Computed values

triclinic N2OZr2 (P1, no. 1) by r2SCAN with spin–orbit coupling => valence-band spin-splitting energy 3 meV, magnitude of the conduction-band spin splitting 0.00 meV
orthorhombic C5H11NO2 (Pnma, no. 62) by r2SCAN with spin–orbit coupling => valence-band spin-splitting energy 0.00 meV, k-linear spin-splitting coefficient of the valence band 0.00 eV Å, magnitude of the conduction-band spin splitting 0.00 meV, CB spin-splitting coefficient α 0.00 eV Å
monoclinic C5H11KO8S (P21, no. 4) by r2SCAN with spin–orbit coupling => valence-band spin-splitting energy 1 meV, magnitude of the conduction-band spin splitting 0.00 meV
triclinic C15H19NO5 (P-1, no. 2) by r2SCAN with spin–orbit coupling => valence-band spin-splitting energy 0.00 meV, k-linear spin-splitting coefficient of the valence band 0.00 eV Å, magnitude of the conduction-band spin splitting 0.00 meV, CB spin-splitting coefficient α 0.00 eV Å
trigonal HfO8PbV2 (P-3m1, no. 164) by r2SCAN with spin–orbit coupling => valence-band spin-splitting energy 0.00 meV, k-linear spin-splitting coefficient of the valence band 0.00 eV Å, magnitude of the conduction-band spin splitting 0.00 meV, CB spin-splitting coefficient α 0.00 eV Å
orthorhombic Li2PdSe2 (Cmc21, no. 36) by r2SCAN with spin–orbit coupling => valence-band spin-splitting energy 0.00 meV, k-linear spin-splitting coefficient of the valence band 0.06 eV Å, magnitude of the conduction-band spin splitting 1 meV
TlTaO3 (P-31c) by r2SCAN with spin–orbit coupling => valence-band spin-splitting energy 0.00 meV, k-linear spin-splitting coefficient of the valence band 0.00 eV Å, magnitude of the conduction-band spin splitting 0.00 meV, CB spin-splitting coefficient α 0.00 eV Å
triclinic C24H20N2O10 (P1, no. 1) by r2SCAN with spin–orbit coupling => valence-band spin-splitting energy 0.00 meV, magnitude of the conduction-band spin splitting 0.00 meV
rhombohedral AgBrSeSr (R-3m, no. 166) by r2SCAN with spin–orbit coupling => valence-band spin-splitting energy 0.00 meV, k-linear spin-splitting coefficient of the valence band 0.00 eV Å, magnitude of the conduction-band spin splitting 0.00 meV, CB spin-splitting coefficient α 0.00 eV Å